First-principles data

compound  space group  functional  remark  result
monoclinic VMo$_{2}$S$_{4}$  C2/m, #12  r2SCAN meta-GGA  -  cell volume V (14 atoms) 231.4 Å³
cubic RhIrAl$_{2}$  Fm$\bar{3}$m, #225  BEEF-vdW  -  cell volume V 219.3 Å³; number of formula units Z 4
hexagonal YSc$_{3}$B$_{8}$  P6/mmm, #191  r2SCAN meta-GGA  -  cell volume V (Z = 1) 127.7 Å³
orthorhombic BaCuCrTe$_{3}$  Cmcm, #63  r2SCAN meta-GGA  -  cell volume V (Z = 4) 671.3 Å³
orthorhombic YPdCdGe$_{2}$  F222, #22  PET-OMat-S (machine-learned potential)  -  cell volume V 398.5 Å³; number of formula units Z 4; volume per atom 19.92 Å³
hexagonal Ba$_{4}$SrIn$_{5}$Sn  P$\bar{6}$m2, #187  r2SCAN meta-GGA  -  cell volume V 390.3 Å³; number of atoms in the cell 11; volume per atom 35.48 Å³
RbAcTe2  P63/mmc  DFT (PBEsol)  -  cell volume V (Z = 2) 336.5 Å³
Hf3ZrN4  Pmmm  r2SCAN-L  -  cell volume V (8 atoms) 93.57 Å³; volume per atom 11.70 Å³
Au3Sn  Pmmn  PET-OMAD-S (machine-learned potential)  -  cell volume V 147.3 Å³; number of atoms in the cell 8; volume per atom 18.42 Å³
tetragonal SrCaTi$_{2}$O$_{6}$  P4/mmm, #123  PET-OMat-S (machine-learned potential)  -  cell volume V 120.1 Å³; number of formula units Z 1
monoclinic K$_{3}$GaV$_{2}$O$_{8}$  C2, #5  r2SCAN meta-GGA  -  cell volume V (28 atoms) 445.2 Å³
Y3Sb2Se  P-3m1  PET-OMat-S (machine-learned potential)  -  cell volume V (Z = 1) 167.6 Å³
spinel germanium(IV) nitride  -  MACE-MPA-0+D3(BJ) (machine-learned potential)  -  cell volume V (Z = 8) 563.7 Å³
monoclinic LaP$_{7}$  P2$_{1}$/c, #14  r2SCAN+rVV10  -  cell volume V (32 atoms) 651.2 Å³
RhPdGa  Pnma  r2SCAN meta-GGA  -  cell volume V (Z = 4) 169.6 Å³
monoclinic CaMg$_{5}$InGa  C2/c, #15  HSE06 hybrid DFT  doubtful: the k-mesh, or the interpolation on it, may be too coarse  cell volume V 765.7 Å³; number of formula units Z 4
rhombohedral Ge$_{5}$SSe$_{3}$Te  R3m, #160  PET-OMat-S (machine-learned potential)  -  cell volume V (hexagonal axes, 30 atoms) 726.2 Å³
rhombohedral Nb$_{7}$Pt$_{6}$  R$\bar{3}$m, #166  SevenNet-0 (machine-learned potential)  -  cell volume V (hexagonal axes, 39 atoms) 669.5 Å³; volume per atom 17.17 Å³
rhombohedral Zr$_{3}$CrN$_{4}$  R$\bar{3}$m, #166  DFT (PBEsol)  -  cell volume V (hexagonal axes, 24 atoms) 261.8 Å³
tetragonal Li$_{4}$Mn$_{8}$Fe$_{3}$GaO$_{16}$  P$\bar{4}$m2, #115  r2SCAN+U  -  cell volume V 389.8 Å³; number of formula units Z 1
2H-LiTaS2  P63/mmc  r2SCAN meta-GGA  -  cell volume V 126.1 Å³; number of formula units Z 2; volume per atom 15.77 Å³
monoclinic ordered Hf$_{0.5}$Ti$_{0.5}$Cl$_{4}$  P2, #3  PBE+D3(BJ)  -  cell volume V (10 atoms) 259.3 Å³
rhombohedral Ag$_{2}$SiTeO$_{6}$  R3, #146  DFT (PBEsol)  -  cell volume V (hexagonal axes, Z = 3) 366.5 Å³
orthorhombic TaNb$_{2}$Cr$_{2}$Mo  Cmmm, #65  r2SCAN meta-GGA  -  cell volume V 185.1 Å³; number of formula units Z 2
orthorhombic Mg$_{2}$CdZnSe$_{3}$S  Amm2, #38  r2SCAN meta-GGA  -  cell volume V (16 atoms) 401.8 Å³
rhombohedral Zr$_{3}$MnNi$_{8}$  R3m, #160  r2SCAN meta-GGA  -  cell volume V (hexagonal axes, Z = 3) 478.8 Å³
monoclinic HfZr$_{2}$TiN$_{4}$  P2/m, #10  DFT (PBE)  -  cell volume V 91.43 Å³; number of atoms in the cell 8
rhombohedral SrMg$_{2}$In$_{4}$Al  R$\bar{3}$m, #166  r2SCAN meta-GGA  -  cell volume V (hexagonal axes, 24 atoms) 619.9 Å³; volume per atom 25.83 Å³
La6InGa2  P-62m  HSE06 hybrid DFT  -  cell volume V 286.1 Å³; number of atoms in the cell 9
ThCr2Si2-type BaPd$_{2}$As$_{2}$  I4/mmm, #139  PBE0  -  cell volume V 208.9 Å³; number of formula units Z 2
monoclinic niobium diarsenide (NbAs$_{2}$)  C2/m, #12  DFT (PBEsol)  -  cell volume V 212.6 Å³; number of formula units Z 4
Cs3RbLi2In2F12  R3m  PET-MAD-S 1.6 (machine-learned potential)  -  cell volume V (hexagonal axes) 993.2 Å³; number of atoms in the cell 60